Calculated properties

- K₂Pu₃O₈(TeO₃)₂ [P1̄]: r2SCAN shifted to the HSE06 gap computed onset energy in excess of the band gap Eg 0.02 eV, absorption threshold for vertical transitions at α = 10 μm⁻¹ 2.73 eV, direct-transition absorption coefficient α(589 nm) 0.00 per μm, theoretical maximum power conversion efficiency of a 0.5 μm thick solar cell from direct absorption 8.5 %
- CsRbCdBr₄ [P2₁/m]: r2SCAN+rVV10 average electron effective mass 0.43 m_0
- Ti₂Co₂SiGe [Pm], Pm ordering, 42% unlike pairs: HSE06 hybrid DFT computed energy band gap 0.00 eV
- BiScO4 [P2/c]: r2SCAN meta-GGA shear modulus 69 GPa, E 180 GPa
- La₈PtCu₂ [C2/m]: r2SCAN meta-GGA ⟨V_Bader⟩(La) 29.5 Å^3, ⟨V_Bader⟩(Pt) 36.3 Å^3, ⟨V_Bader⟩(Cu) 29.1 Å^3
- GaAl₂N₃ [Cm], C incorporated on the N sublattice (CN), site at 0.85 0 0.82, multiplicity 2, Wyckoff letter a: r2SCAN with HSE06 band edges acceptor ionization energy (0/-) 1.64 eV, transition level ε(0/-) measured down from the CBM 3.05 eV
- FeF₂·2H₂O [C2/m]: r2SCAN+U+rVV10 shifted to the HSE06 gap long-wavelength refractive index 1.51, electronic part of the relative permittivity (εel) 2.27, index of refraction at 589 nm 1.52, birefringence in the long-wavelength limit 0.054, birefringence at 589 nm 0.054, νd 72
- Ru₄Pt₂NiAl₇ [C2/m]: DFT (PBEsol) ρ_calc 9.414 g/cm³, nearest-neighbor distance averaged over all atoms 2.531 angstrom, unit cell dimension a 12.63 angstrom, lattice parameter b 4.198 angstrom, lattice parameter c 8.894 angstrom, lattice parameter β (conventional cell) 128.8 degrees
- NaYSSe [R3m]: DFT (PBEsol) bulk modulus K 45 GPa
- Sc₄HfCo₅ [P4/mmm]: r2SCAN meta-GGA Bader partial charge averaged over Sc sites 1.43 e, Bader partial charge averaged over Hf sites 1.36 e, Bader partial charge averaged over Co sites -1.42 e
- MgAuZn [P6₃/mmc]: r2SCAN meta-GGA bulk modulus K 90 GPa
- Y₂ZnSn [P2₁/m]: DFT-LDA (remark: doubtful: it includes the strain energy of another functional's geometry) enthalpy of formation -0.59 eV per atom